Calculated properties

crystal & symmetry & method & remark & result \\
\hline
kesterite Ag2ZnGeS4 & I-4 & r2SCAN meta-GGA & - & unit cell volume 343.5 Å³; number of atoms in the cell 16 \\
Y3NiTe & P21/m & MACE-MPA-0 (machine-learned potential) & - & unit cell volume 261.6 Å³; number of formula units Z 2 \\
Hf4TiCN4 & R3m & MACE-MPA-0 (machine-learned potential) & - & cell volume (hexagonal axes) 342.6 Å³; number of formula units Z 3; volume per atom 11.42 Å³ \\
In3Al2BN6 & P31m & PET-OMAD-S (machine-learned potential) & - & unit cell volume (12 atoms) 143.7 Å³ \\
FeMo3Al2 & P3m1 & r2SCAN meta-GGA & not the ground state & volume of the unit cell (Z = 1) 88.14 Å³ \\
Ni3Pt3GeSi2 & P-62m & r2SCAN meta-GGA & - & unit cell volume (18 atoms) 232.4 Å³ \\
SnSi7C8 & R3m & DFT (PBE) & - & cell volume V (hexagonal axes, 48 atoms) 536.8 Å³; volume per atom 11.18 Å³ \\
RbBiSeTe & R3m & DFT (PBEsol) & - & volume of the unit cell (hexagonal axes) 413.5 Å³; number of formula units Z 3 \\